First-principles data

Task: estimate the r2SCAN result for Mg4Cu3Au in P4/mmm.
Answer: electronic DOS at the Fermi energy 0.28 per eV per atom

Task: estimate the r2SCAN+U+rVV10 result for KCu4Cl7 in Pmn21.
Answer: electronic DOS at the Fermi energy 0.15 per eV per atom

Task: estimate the r2SCAN result for ZrTi₂InB in P4/mmm.
Answer: electronic DOS at the Fermi energy 0.27 per eV per atom

Task: estimate the r2SCAN+rVV10 result for Cs3Tl2I2Br5 in I4/mmm.
Answer: electronic DOS at the Fermi energy 0.22 per eV per atom

Q: What does r2SCAN give for TiV₆W₅ in Immm?
A: The electronic DOS at the Fermi energy is 0.95 per eV per atom.

Task: estimate the r2SCAN result for MnIr3 in Pmm2.
Answer: electronic DOS at the Fermi energy 0.70 per eV per atom

Q: What does r2SCAN give for Nb2RuAl3 in P63/mmc?
A: The electronic DOS at the Fermi energy is 0.64 per eV per atom.

Task: estimate the r2SCAN result for La3Fe2 in C2/m.
Answer: electronic DOS at the Fermi energy 0.99 per eV per atom

Q: What does r2SCAN give for La₂PdCu in P2₁/m?
A: The electronic DOS at the Fermi energy is 0.94 per eV per atom.

Task: estimate the r2SCAN result for Ba₃IrZn₂ in Pnma.
Answer: electronic DOS at the Fermi energy 0.77 per eV per atom

Q: What does r2SCAN give for V2Se3 in P-1?
A: The electronic DOS at the Fermi energy is 0.25 per eV per atom.

Task: estimate the r2SCAN result for Fe₃NiAs₈ in P2/m.
Answer: electronic DOS at the Fermi energy 0.22 per eV per atom

Q: What does r2SCAN+rVV10 give for Ca₂S in R3̄m?
A: The electronic DOS at the Fermi energy is 0.37 per eV per atom.

Task: estimate the r2SCAN result for Li₄Pt₃Si in R32.
Answer: electronic DOS at the Fermi energy 0.27 per eV per atom

Q: What does r2SCAN give for YScCu₂ in P4/mmm?
A: The electronic DOS at the Fermi energy is 0.57 per eV per atom.

Q: What does r2SCAN give for Zr₆MnGe₂ in P6̄2m?
A: The electronic DOS at the Fermi energy is 0.87 per eV per atom.

Q: What does r2SCAN give for Ni4AuZn5 in P4/mmm?
A: The electronic DOS at the Fermi energy is 0.32 per eV per atom.

Q: What does r2SCAN give for Sr₄NiZn₃ in Pmm2?
A: The electronic DOS at the Fermi energy is 0.66 per eV per atom.

Q: What does r2SCAN give for Sr₂ScIr₄Ge₃ in P4̄m2?
A: The electronic DOS at the Fermi energy is 0.42 per eV per atom.

Task: estimate the r2SCAN result for SrMg₄Cu in Pmma.
Answer: electronic DOS at the Fermi energy 0.48 per eV per atom

Task: estimate the r2SCAN result for V₃Te₄ in C2/m.
Answer: electronic DOS at the Fermi energy 0.61 per eV per atom

Q: What does r2SCAN give for Ho₆Ni₂Ga in Immm?
A: The electronic DOS at the Fermi energy is 0.80 per eV per atom.

Q: What does r2SCAN give for Ba₃Pt₂Ag₂Zn₄ in P3̄m1?
A: The electronic DOS at the Fermi energy is 0.33 per eV per atom.

Task: estimate the r2SCAN result for PdCr₂S₄ in Fd3̄m.
Answer: electronic DOS at the Fermi energy 0.43 per eV per atom